Calculations on the AlxGa1−xN (x = 0.4375)/AlxGa1−xN (x = 0.125) interface on a (0001) AlN substrate with HSE06+SOC (remark: this method failed a lab check: barrier for holes) yield a valence-band edge of the first layer above that of the second layer of -0.295 eV.

Calculations on the NaNbO3/CaZrxGe1−xO3 (x = 0.5) interface on a (001) KSbO3 substrate with a dielectric-dependent hybrid+SOC yield a valence-band edge of the first layer above that of the second layer of 0.500 eV, a calculated energy gap of the first layer of 3.24 eV and a calculated energy gap of the second layer of 6.31 eV.